Calculated properties

| compound | space group | method | result |
|---|---|---|---|
| Pb₄CdS₃Se₂ | I4mm, no. 107 | HSE06 | unit-cell volume 533.3 Å³; number of atoms in the cell 20 |
| K₄MgCl₆ | Im3̄m, no. 229 | r2SCAN+rVV10 | volume of the unit cell (Z = 2) 678.0 Å³ |
| Rh₃CoGa₂ | P2/m, no. 10 | HSE06 | unit-cell volume (6 atoms) 80.50 Å³ |
| GdRhBi | Pnma, no. 62 | PBE | unit cell volume 279.0 Å³; number of atoms in the cell 12 |
| ZnCdHg₁₀Te₁₂ | P1, no. 1 | rev-vdW-DF2 | cell volume (Z = 1) 758.8 Å³ |
| PbPd₄Te₃ | Imm2, no. 44 | r2SCAN | cell volume (Z = 2) 350.2 Å³ |
| AgCoO₂ | R3̄m, no. 166 | revPBE | volume of the unit cell (hexagonal axes, 12 atoms) 134.1 Å³ |
| WPt2Co | Cmmm | HISS | unit-cell volume 116.8 Å³; number of atoms in the cell 8; volume per atom 14.60 Å³ |